DFT results

Q: What does r2SCAN+rVV10 with HSE06 band edges give for O on S's site in β-GaS (P63/mmc) (in the growth that favours it most)?
A: The ΔE_f(q = 0) with the Fermi energy at the VBM is 0.70 eV, the ΔE_f(q = -1) with the Fermi energy at the VBM is 3.18 eV and the ΔE_f(q = -2) with the Fermi energy at the VBM is 5.70 eV.

Task: estimate the DFT-r2SCAN result for tetragonal Sr2PtCu3Sn4 (P-4m2).
Answer: Im ε_inter at ħω = 3 eV 8.6 and Im ε_inter at ħω = 5 eV 6.7

Task: estimate the DFT-r2SCAN result for the (110) surface plane of cubic ScRhPtZn (F-43m) (4.4 Å film).
Answer: density of states N(E) averaged over approximately E_F ± 0.2 eV 0.339 states/eV per atom

Task: estimate the DFT-r2SCAN result for orthorhombic CaTaO2N (Pmc2_1).
Answer: electron-phonon contribution to the band gap temperature coefficient at 300 K (fixed lattice) -0.30 meV/K, constant-volume zero-point band-gap renormalisation -341 meV and phonon-induced band gap shift at 300 K (fixed lattice, including zero-point motion) -388 meV

Task: estimate the r2SCAN+rVV10 result for the (111) surface of Ti3Zn2N (P4132).
Answer: surface energy per unit area 2.4 J m⁻²

Q: What does DFT-r2SCAN give for YbBi2O4Cl (P4/mmm) (at 300 K)?
A: The median free path of the heat carriers is 26 nm, the median group velocity of heat-carrying phonons is 2.1 km s⁻¹ and the median lifetime of the phonons responsible for heat conduction is 12 ps.

Q: What does DFT-HSE06 give for monoclinic Ni(H2PO4)2·2H2O (P2_1/c)?
A: The computed minimum direct energy gap is 6.09 eV.

Task: estimate the DFT-r2SCAN result for rhombohedral TlFeO3 (R3m).
Answer: G 53 GPa and elastic modulus (E) 144 GPa

Task: estimate the r2SCAN+rVV10 result for tetragonal Cs2CrF5 (P4/mmm).
Answer: maximum spin magnetic moment on a single atom 2.524 μB

Task: estimate the PBEsol+SOC result for tetragonal BaMn2Bi2 (I4/mmm) (at 2 GPa).
Answer: net magnetization 0.0 μB/atom

Task: estimate the r2SCAN+U shifted to the HSE06 gap result for triclinic Ba2MgFe2B2P4O18 (P1).
Answer: long-wavelength refractive index 1.69, ε_∞ 2.85, RI at 589 nm 1.70, Δn(λ → ∞) 0.018, double refraction for 589 nm light 0.019 and Abbe number (ν_d) 65

Task: estimate the Eliashberg theory (on r2SCAN's linear response, with PBEsol's spin-orbit correction) result for Sc5HfN4 (C2/m).
Answer: r2SCAN electronic specific heat coefficient γ, including any spin-orbit correction 8.44 mJ/(mol K²), anisotropic Eliashberg T_c (r2SCAN, with any spin-orbit correction) 0.0 K, electron-phonon coupling constant 0.23, isotropic Migdal–Eliashberg critical temperature 0.0 K, λ⟨ω²⟩ (r2SCAN, with any SOC correction) 438 meV² and Allen-Dynes logarithmic average frequency ω_ln (r2SCAN, any SOC correction included) 36.2 meV

Q: What does DFT-r2SCAN give for hexagonal Ta4GaSiC2 (P-6m2)?
A: The V_zz at the Ga nucleus is -12.8 ×10²¹ V/m², the Ga-site field-gradient asymmetry parameter is 0.00, the Ga quadrupolar coupling magnitude is 52.9 MHz, the highest Ga NQR frequency is 26.4 MHz, the V_zz at the Si nucleus is -4.48 ×10²¹ V/m² and the Si-site field-gradient asymmetry parameter is 0.00.

Q: What does DFT-r2SCAN give for the (101) surface of beta-SrSi2 (I41/amd) (ending in Sr over Si)?
A: The vacuum work function is 2.3 eV.

Q: What does DFT-HSE06 give for rhombohedral Cr3Zn3O8 (R-3m)?
A: The net magnetization is 0.6 μB/atom.

Task: estimate the r2SCAN+U result for triclinic KMnCr2O8 (P-1).
Answer: formation energy -1.9 eV atom⁻¹

Q: What does r2SCAN+rVV10 give for monoclinic Tm(OH)2Br (P2_1/m)?
A: The cell volume per atom is 12 Å3/atom.

Task: estimate the DFT-r2SCAN result for tetragonal SrCuSn6 (P4/mmm).
Answer: Sr 4d partial density of states at the Fermi level per eV per Sr atom 0.35, Cu 3d partial density of states at the Fermi level per eV per Cu atom 0.093, Sn 5s partial density of states at the Fermi level per eV per Sn atom 0.10 and Sn 5p partial density of states at the Fermi level per eV per Sn atom 0.37

Q: What does r2SCAN+rVV10 give for RbPbPS4 (Pnma)?
A: The bulk modulus is 22 GPa.

Q: What does DFT-r2SCAN give for monoclinic PbAu3O6 (C2/m)?
A: The computed electronic band gap is 0.0 eV.

Q: What does r2SCAN+rVV10 with HSE06 band edges give for Sn incorporated on the In sublattice in monoclinic AgInTeSe (Cc) (in the growth that favours it most)?
A: The ΔE_f(q = +1) with the Fermi energy at the VBM is -0.06 eV, the ΔE_f(q = 0) with the Fermi energy at the VBM is 0.85 eV and the ΔE_f(q = -1) with the Fermi energy at the VBM is 1.94 eV.

Task: estimate the r2SCAN+U result for tetragonal Sr8HfTi7O24 (I4mm).
Answer: formation energy -3.5 eV atom⁻¹

Q: What does DFT-r2SCAN give for trigonal GaGeO3 (P-31m) (-3.6% uniaxial strain along [11-20], other dimensions held)?
A: The ΔE vs. the undeformed cell is 15.26 meV atom⁻¹ and the axial stress under uniaxial loading (tensile positive) is -11.15 GPa.

Task: estimate the r2SCAN+rVV10 result for the (0001) surface of Hf4In2C3 (P-3m1).
Answer: surface energy per unit area 0.8 J m⁻²